DFT results

We ran r²SCAN on the GaN/a-P₀.₉Y₀.₁O₂.₄ interface (remark: a learned potential made the glass) and found that its insulator density is 2.063 g/cm³ and its insulator's optical permittivity is 2.010.

We ran r²SCAN on the GaN/a-AlN interface (remark: a learned potential made the glass) and found that its insulator density is 2.82 g/cm³ and its insulator's optical permittivity is 4.18.

We ran r²SCAN on the Si/a-Ta₀.₉Al₀.₁O₂.₄ interface (remark: a learned potential made the glass; this method failed its lab check) and found that its insulator density is 6.533 g/cm³ and its insulator's optical permittivity is 3.785.

We ran r²SCAN on the Si/a-MgSiO₃ interface (remark: a learned potential made the glass; this method failed its lab check) and found that its insulator density is 2.592 g/cm³ and its insulator's optical permittivity is 2.401.

When amorphous B0.8Hf0.2O1.37N0.15 on GaN is calculated with r²SCAN (remark: a learned potential made the glass), the insulator density is 3.399 g/cm³ and the insulator's optical permittivity is 2.592.